Crystal	Symmetry	Functional	Result
Cu<sub>2</sub>LaSrO<sub>5</sub>	P4/mmm	r²SCAN	energy above the ground-state hull 52 meV atom⁻¹; E<sub>coh</sub> 5.15 eV/atom; density of states at the Fermi energy 0.04 per eV per atom; unrenormalized Sommerfeld coefficient γ<sub>0</sub> 0.90 mJ/(mol K²); density 6.31 g/cm^3
Sr2Pt2In3Sn	Cm	r²SCAN	energy above the ground-state hull 1 meV atom⁻¹; E<sub>coh</sub> 3.98 eV/atom; density of states at the Fermi energy 0.39 per eV per atom; unrenormalized Sommerfeld coefficient γ<sub>0</sub> 7.28 mJ/(mol K²); density 8.66 g/cm^3; ΔE<sub>f</sub> with SOC -0.787 eV/atom
ScAgGe	Pnma	r²SCAN	energy above the ground-state hull 8 meV atom⁻¹; E<sub>coh</sub> 4.19 eV/atom; density of states at the Fermi energy 0.11 per eV per atom; unrenormalized Sommerfeld coefficient γ<sub>0</sub> 0.78 mJ/(mol K²); density 6.78 g/cm^3
GaIr<sub>2</sub>Fe<sub>4</sub>Si	P-4m2	r²SCAN	energy above the ground-state hull 22 meV atom⁻¹; E<sub>coh</sub> 5.37 eV/atom; density of states at the Fermi energy 0.52 per eV per atom; unrenormalized Sommerfeld coefficient γ<sub>0</sub> 9.76 mJ/(mol K²); density 11.65 g/cm^3; ΔE<sub>f</sub> with SOC -0.311 eV/atom